Computed values

At the r²SCAN+rVV10 level, a-Ge5S71Se24 (remark: a learned potential made the glass) shows a material density of 2.65 g/cm3.
According to r²SCAN+rVV10, MoZrVTe6 (Cm, no. 8) has a D_calc of 6.938 g/cm3, a mean nearest-neighbor separation of 2.711 Å, a cell parameter a of 14.69 Å, a unit-cell parameter b of 3.685 Å, a c of 9.439 Å and a cell angle beta (conventional cell) of 109.8 degrees.
At the r²SCAN level, Pa2GeO6 (P-1, no. 2) shows a D_calc of 7.73 g/cm3, a formation energy ΔEcp relative to the most competing phases of 69 meV per atom and an E_coh of 6.97 eV/atom.
According to r²SCAN, MgScGaS4 (Pnma, no. 62) (no spin) has a D_calc of 3.06 g/cm3 and an E_coh of 4.48 eV/atom.
According to r²SCAN, CaLaCu4 (Imm2) (no spin) has a D_calc of 6.28 g/cm3, an E_coh of 3.74 eV/atom and an electronic DOS g(EF) of 0.541 per eV per atom.
At the r²SCAN+rVV10 level, Re2AgB3 (P-3m1, no. 164) shows a D_calc of 12.99 g/cm3, a formation energy ΔEcp relative to the most competing phases of 190 meV per atom, an E_coh of 6.51 eV/atom and an electronic DOS g(EF) of 0.38 per eV per atom.
At the r²SCAN+rVV10 level, amorphous 93SiO2–7SrO (mol%) (remark: a learned potential made the glass; the cells have voids) shows a material density of 2.37 g/cm3.
According to r²SCAN+U, Li3Ti2O5 (Immm) has a D_calc of 3.77 g/cm3, a formation energy ΔEcp relative to the most competing phases of 31 meV per atom and an electronic DOS g(EF) of 0.11 per eV per atom.